DFT results

When SnCdCu2Se3S (space group Cm) is calculated with HSE06 + spin-orbit coupling, the minimum electron effective mass m*_e,min over all directions is 0.10 mₑ, the electron effective mass along the heaviest direction is 0.12 mₑ, the electron density-of-states effective mass is 0.10 mₑ, the effective DOS N_c (T = 300 K) is 8.3e+17 per cm³, the effective mass of holes is 0.74 mₑ and the smallest principal hole effective mass is 0.56 mₑ. When Al8ZrC7 (space group R-3m) is calculated with HSE06 + spin-orbit coupling, the minimum electron effective mass m*_e,min over all directions is 0.29 mₑ, the electron effective mass along the heaviest direction is 3.7 mₑ, the electron density-of-states effective mass is 1.3 mₑ, the effective DOS N_c (T = 300 K) is 3.9e+19 per cm³, the effective mass of holes is 1.7 mₑ and the smallest principal hole effective mass is 1.3 mₑ.